Computed values

At the r2SCAN meta-GGA level, AgScSi2O6 (C2/c) (remark: without LO-TO splitting) shows a highest optical phonon frequency at Γ of 1029 cm-1.